First-principles data

When orthorhombic Hf3RhC (space group No. 63) is calculated with r2SCAN meta-GGA, the reflectance (450 nm) is 47 %, the reflectance (550 nm) is 51 %, the reflectance (633 nm) is 54 % and the reflectance (650 nm) is 54 %.
When tetragonal CaY4Rh5 (space group No. 123) is calculated with r2SCAN meta-GGA, the reflectance (450 nm) is 33 %, the reflectance (550 nm) is 45 %, the reflectance (633 nm) is 56 % and the reflectance (650 nm) is 59 %.
We ran r2SCAN meta-GGA on orthorhombic VW (space group No. 65) and found that its reflectance (450 nm) is 54 %, its reflectance (550 nm) is 55 %, its reflectance (633 nm) is 58 % and its reflectance (650 nm) is 59 %.
We ran r2SCAN meta-GGA on LaCoZn2Ga (space group P4/mmm) and found that its reflectance (450 nm) is 45 %, its reflectance (550 nm) is 51 %, its reflectance (633 nm) is 51 % and its reflectance (650 nm) is 50 %.
When LaHfGe (space group I4/mmm) is calculated with r2SCAN meta-GGA, the reflectance (450 nm) is 43 %, the reflectance (550 nm) is 47 %, the reflectance (633 nm) is 47 % and the reflectance (650 nm) is 47 %.
When tetragonal Sr2Ir4ZnSb3 (space group No. 115) is calculated with r2SCAN meta-GGA, the reflectance (450 nm) is 45 %, the reflectance (550 nm) is 54 %, the reflectance (633 nm) is 55 % and the reflectance (650 nm) is 55 %.
When tetragonal La2PtAu3Ge4 (space group No. 115) is calculated with r2SCAN meta-GGA, the reflectance (450 nm) is 50 %, the reflectance (550 nm) is 52 %, the reflectance (633 nm) is 55 % and the reflectance (650 nm) is 55 %.
When orthorhombic Sc5Se4S (space group No. 71) is calculated with r2SCAN meta-GGA, the reflectance (450 nm) is 5 %, the reflectance (550 nm) is 50 %, the reflectance (633 nm) is 64 % and the reflectance (650 nm) is 66 %.
When trigonal Zr10AuBi6 (space group No. 162) is calculated with r2SCAN meta-GGA, the reflectance (450 nm) is 44 %, the reflectance (550 nm) is 48 %, the reflectance (633 nm) is 50 % and the reflectance (650 nm) is 51 %.
We ran r2SCAN meta-GGA on cubic HfTiZn4 (space group No. 216) and found that its reflectance (450 nm) is 49 %, its reflectance (550 nm) is 53 %, its reflectance (633 nm) is 57 % and its reflectance (650 nm) is 58 %.
We ran r²SCAN+rVV10 on La4C2Br5 (space group Immm) and found that its reflectance (450 nm) is 26 %, its reflectance (550 nm) is 29 %, its reflectance (633 nm) is 24 % and its reflectance (650 nm) is 24 %.
We ran r2SCAN meta-GGA on BaPdPtGa2 (space group P4/nmm) and found that its reflectance (450 nm) is 44 %, its reflectance (550 nm) is 62 %, its reflectance (633 nm) is 62 % and its reflectance (650 nm) is 63 %.
When trigonal HfNiAuAl (space group No. 164) is calculated with r2SCAN meta-GGA, the reflectance (450 nm) is 44 %, the reflectance (550 nm) is 44 %, the reflectance (633 nm) is 44 % and the reflectance (650 nm) is 44 %.
When RhPd3B2 (space group C2/m) is calculated with r2SCAN meta-GGA, the reflectance (450 nm) is 46 %, the reflectance (550 nm) is 50 %, the reflectance (633 nm) is 52 % and the reflectance (650 nm) is 53 %.
We ran r2SCAN meta-GGA on orthorhombic HfCu7Al5 (space group No. 44) and found that its reflectance (450 nm) is 56 %, its reflectance (550 nm) is 58 %, its reflectance (633 nm) is 60 % and its reflectance (650 nm) is 61 %.
When orthorhombic DyIr2B2 (space group No. 70) is calculated with r2SCAN meta-GGA, the reflectance (450 nm) is 42 %, the reflectance (550 nm) is 37 %, the reflectance (633 nm) is 34 % and the reflectance (650 nm) is 34 %.
When hexagonal Zr5Pb3Ge (space group No. 193) is calculated with r2SCAN meta-GGA, the reflectance (450 nm) is 45 %, the reflectance (550 nm) is 48 %, the reflectance (633 nm) is 52 % and the reflectance (650 nm) is 52 %.
We ran r2SCAN meta-GGA on La2Au2Zn (space group P4/mbm) and found that its reflectance (450 nm) is 37 %, its reflectance (550 nm) is 51 %, its reflectance (633 nm) is 61 % and its reflectance (650 nm) is 62 %.
We ran r2SCAN meta-GGA on orthorhombic Cu5AlSi2 (space group No. 55) and found that its reflectance (450 nm) is 52 %, its reflectance (550 nm) is 67 %, its reflectance (633 nm) is 74 % and its reflectance (650 nm) is 75 %.
When tetragonal CaLaMg2 (space group No. 123) is calculated with r2SCAN meta-GGA, the reflectance (450 nm) is 58 %, the reflectance (550 nm) is 55 %, the reflectance (633 nm) is 62 % and the reflectance (650 nm) is 62 %.
We ran r2SCAN meta-GGA on tetragonal Pt5ZnGe (space group No. 123) and found that its reflectance (450 nm) is 65 %, its reflectance (550 nm) is 62 %, its reflectance (633 nm) is 58 % and its reflectance (650 nm) is 59 %.
We ran r2SCAN meta-GGA on orthorhombic Zr3Rh4Cu (space group No. 47) and found that its reflectance (450 nm) is 51 %, its reflectance (550 nm) is 53 %, its reflectance (633 nm) is 51 % and its reflectance (650 nm) is 52 %.
When orthorhombic Tm5Si2Sb2 (space group No. 64) is calculated with r2SCAN meta-GGA, the reflectance (450 nm) is 39 %, the reflectance (550 nm) is 46 %, the reflectance (633 nm) is 46 % and the reflectance (650 nm) is 46 %.
We ran r2SCAN meta-GGA on orthorhombic ZrTaB3 (space group No. 63) and found that its reflectance (450 nm) is 49 %, its reflectance (550 nm) is 51 %, its reflectance (633 nm) is 53 % and its reflectance (650 nm) is 53 %.
When tetragonal Ba2LaB18 (space group No. 123) is calculated with r2SCAN meta-GGA, the reflectance (450 nm) is 29 %, the reflectance (550 nm) is 28 %, the reflectance (633 nm) is 23 % and the reflectance (650 nm) is 21 %.
When tetragonal Sc4FeAu3 (space group No. 123) is calculated with r2SCAN meta-GGA, the reflectance (450 nm) is 34 %, the reflectance (550 nm) is 37 %, the reflectance (633 nm) is 51 % and the reflectance (650 nm) is 53 %.
When trigonal LaSc3Cu8 (space group No. 156) is calculated with r2SCAN meta-GGA, the reflectance (450 nm) is 45 %, the reflectance (550 nm) is 56 %, the reflectance (633 nm) is 61 % and the reflectance (650 nm) is 62 %.
When Rh4Pt3Sn (space group C2/m) is calculated with r2SCAN meta-GGA, the reflectance (450 nm) is 64 %, the reflectance (550 nm) is 70 %, the reflectance (633 nm) is 74 % and the reflectance (650 nm) is 75 %.
We ran r2SCAN meta-GGA on C14 Laves phase ScTc2 (space group No. 194) and found that its reflectance (450 nm) is 59 %, its reflectance (550 nm) is 64 %, its reflectance (633 nm) is 67 % and its reflectance (650 nm) is 68 %.
When tetragonal V7Cr (space group No. 139) is calculated with r2SCAN meta-GGA, the reflectance (450 nm) is 52 %, the reflectance (550 nm) is 56 %, the reflectance (633 nm) is 53 % and the reflectance (650 nm) is 53 %.
We ran r2SCAN meta-GGA on cubic ZrNi4Cu (space group No. 216) and found that its reflectance (450 nm) is 52 %, its reflectance (550 nm) is 60 %, its reflectance (633 nm) is 69 % and its reflectance (650 nm) is 69 %.
When tetragonal TiTaCuAu (space group No. 99) is calculated with r2SCAN meta-GGA, the reflectance (450 nm) is 56 %, the reflectance (550 nm) is 58 %, the reflectance (633 nm) is 55 % and the reflectance (650 nm) is 55 %.